Simulation summary

r2SCAN gives InFe$_{4}$Sc (F$\bar{4}$3m) an interband contribution to ε$_{2}$ at 3 eV of 14 and an interband contribution to ε$_{2}$ at 5 eV of 6.4.
r2SCAN gives Ag2Au8Al (C2/m) an interband contribution to ε$_{2}$ at 3 eV of 7.8 and an interband contribution to ε$_{2}$ at 5 eV of 4.3.
r2SCAN gives Al$_{7}$NiLa$_{2}$ (I4$_{1}$md) an interband contribution to ε$_{2}$ at 3 eV of 18 and an interband contribution to ε$_{2}$ at 5 eV of 7.1.
r2SCAN gives Nb2RhZn (Pmmm) an interband contribution to ε$_{2}$ at 3 eV of 20 and an interband contribution to ε$_{2}$ at 5 eV of 10.